VAsH (space group Cmmm, No. 65)
functional: DFT (PBEsol)
remark: not the ground state
unit cell volume (Z = 4): 142.6 Å³
volume per atom: 11.89 Å³

SnGeSi6 (space group P-42m)
functional: PET-OMAD-S (machine-learned potential)
unit cell volume (8 atoms): 175.0 Å³